Formula, Symmetry, System, Theory, Remark, Result
Sc₂Ni₂Pd, "P4/mbm, no. 127", -, DFT (r2SCAN), -, interband ε2 (3 eV) 12; interband ε2 (5 eV) 8.4
KHf₄Nb₂N₉, "Cmcm, no. 63", -, DFT (r2SCAN), -, bulk modulus 79 GPa
BaYPdTe₃, "Cmcm, no. 63", -, r2SCAN+rVV10, -, mean Bader charge (Ba) 1.38 e; mean Bader charge (Y) 1.83 e; mean Bader charge (Pd) -0.33 e; mean Bader charge (Te) -0.96 e
MnSb2O4, P42/mbc, -, r2SCAN+U and HSE06, -, static dielectric constant 10.2
Sr₁₀Fe₁₀O₂₇, "Pmm2, no. 25", -, hybrid DFT (HSE06), -, sizes of the largest moments within atomic spheres (Fe) 3.89 μB; sizes of the largest moments within atomic spheres (O) 0.22 μB
ScRu4Sn3, I4/mmm, -, DFT (r2SCAN), -, interband ε2 (0.5 eV) 11; interband ε2 (0.75 eV) 4.5; interband ε2 (1 eV) 8.5; interband ε2 (1.25 eV) 13; interband ε2 (1.5 eV) 15; interband ε2 (2 eV) 19
NbV₅, "P3̄m1, no. 164", "(101̄0) slab, 14.8 Å film", DFT (r2SCAN), -, surface energy 2.78 J/m2
K2PuW3O12, R-3m, -, DFT (r2SCAN), -, mean electron effective mass 1.80 m_e
MgNi₆Sb, "Pmm2, no. 25", -, DFT (r2SCAN), -, volume 12.2 Å³/atom
LaHfSn₃, "P6₃/mmc, no. 194", -, DFT (r2SCAN), -, permittivity at 633 nm (ε1) 5.0; permittivity at 633 nm (ε2) 30
4H-SiC, P63mc, "Co on C's site, site 2a at 0 0 0.19", r2SCAN with HSE06 band edges, -, zero phonon line (hole capture at charge 0) 2.38 eV; relaxation energy (hole capture at charge 0) 0.64 eV; mean phonon energy (hole capture at charge 0) 55 meV; lower bound on the Huang Rhys factor (hole capture at charge 0) 11.6; classical barrier to nonradiative capture (hole capture at charge 0) 1.19 eV; emission peak if radiative (hole capture at charge 0) 1.74 eV
C₄H₆ClN₃Zn, "P2₁/c, no. 14", -, r2SCAN+rVV10, -, "electrons per atom (filled shells, Zn 3d) 10; band centre from the valence band top (filled shells, Zn 3d) -4.75 eV; electrons per atom (filled shells, C 2p) 2.7; band centre from the valence band top (filled shells, C 2p) -4.53 eV; electrons per atom (filled shells, N 2p) 3.6; band centre from the valence band top (filled shells, N 2p) -4.31 eV"
Ga₅P₂As₂Sb, "Imm2, no. 44", -, DFT (r2SCAN), -, volume 22.8 Å³/atom
BaPtSO₆, "P312, no. 149", -, G0W0+BSE, -, energy of the lowest bright exciton 3.909 eV; refractive index at 589 nm with excitons 2.078
MgH₄S₂I₂, "Cmm2, no. 35", -, r2SCAN+rVV10, -, mean phonon frequency (Mg) 207 cm-1; mean phonon frequency (H) 1203 cm-1; mean phonon frequency (S) 185 cm-1; mean phonon frequency (I) 69 cm-1
Rb2Pt(CN)4, Imma, self-trapped electron, DFT (r2SCAN), no self-trapped carrier was found, trapping energy 0.00 eV